Calculated properties

When GaInPSb (space group #9) is calculated with r2SCAN meta-GGA, the unit cell volume is 431.1 Å³, the number of atoms in the cell is 16 and the volume per atom is 26.94 Å³.
When TiBr₂Cl₂ (space group #3) is calculated with PBE+D3(BJ), the unit cell volume is 272.2 Å³ and the number of atoms in the cell is 10.
When MoCaPb₂O₆ (space group #225) is calculated with PET-OMAD-S (machine-learned potential), the unit cell volume (40 atoms) is 561.6 Å³.
We ran SevenNet-0 (machine-learned potential) on Al₂Cu₆CoRh₃ (space group #8) and found that its unit cell volume is 307.3 Å³, its number of formula units Z is 2 and its volume per atom is 12.80 Å³.
When InAl2Ga2BP6 (space group Cm) is calculated with HSE06 hybrid DFT, the unit cell volume is 472.5 Å³ and the number of formula units Z is 2.
We ran r2SCAN meta-GGA on Na3GaS3 (space group P21/c) and found that its unit cell volume is 626.9 Å³ and its number of formula units Z is 4.
When AlBN₂ (space group #8) is calculated with DFT (PBEsol), the unit cell volume (16 atoms) is 129.6 Å³.
When VIn₈Y₇Te₁₆ (space group #166) is calculated with HSEsol, the unit cell volume (hexagonal axes) is 3053 Å³ and the number of atoms in the cell is 96.
We ran DFT (PBE) on NaH₆TeO₆F (space group #146) and found that its unit cell volume (hexagonal axes, 45 atoms) is 438.7 Å³.
We ran DFT (PBE) on In₂Ga₃N₅ (space group #166) and found that its unit cell volume (hexagonal axes) is 331.1 Å³ and its number of formula units Z is 3.
When Ta2WCN2 (space group P-6m2) is calculated with DFT (PBEsol), the unit cell volume is 63.69 Å³ and the number of formula units Z is 1.
When Bi₃CsSe₅ (space group #62) is calculated with r2SCAN+rVV10, the unit cell volume is 1164 Å³, the number of atoms in the cell is 36 and the volume per atom is 32.32 Å³.
When Pt₃CoGeSi₃ (space group #6) is calculated with PET-OMat-S (machine-learned potential), the unit cell volume (8 atoms) is 118.4 Å³.
We ran r2SCAN meta-GGA on Heusler InMnCu₂ and found that its unit cell volume (Z = 4) is 235.0 Å³.
We ran r2SCAN+rVV10 on U₃LiRb₃Se₈ (space group #166) and found that its unit cell volume (hexagonal axes) is 1438 Å³ and its number of formula units Z is 3.
We ran r2SCAN meta-GGA on V₈AlZn₁₆Bi₇O₄₈ (space group #1) and found that its unit cell volume (Z = 1) is 1035 Å³ and its volume per atom is 12.94 Å³.